trigonal HfSe2(0001) grown on c-BN(110) by r2SCAN+rVV10 => work per unit area to separate the interface into two free surfaces 0.309 J/m², shortest distance across the interface 3.26 Å, potential step due to the interface dipole 0.113 eV
tetragonal ZrO2(100) grown on pyrochlore Gd2Sn2O7(110) by r2SCAN+rVV10 => work per unit area to separate the interface into two free surfaces 1.83 J/m², shortest distance across the interface 1.96 Å, potential step due to the interface dipole 0.29 eV
rock-salt NiO(100) grown on defect chalcopyrite ZnAl2Te4(100) by r2SCAN+rVV10 => work per unit area to separate the interface into two free surfaces 0.28 J/m², shortest distance across the interface 2.95 Å, potential step due to the interface dipole 0.30 eV
cubic CsCl(110) grown on tetragonal Pb2ZrTiO6(100) [perovskite (110)], coincidence cell 2 by r2SCAN+rVV10 => work per unit area to separate the interface into two free surfaces 0.548 J/m², shortest distance across the interface 2.77 Å